Calculated properties

orthorhombic BeN2Si by derived from r2SCAN and from AFQMC on cohesion (with the RPA's size correction) → AFQMC cohesive energy density 0.7103 eV/Å³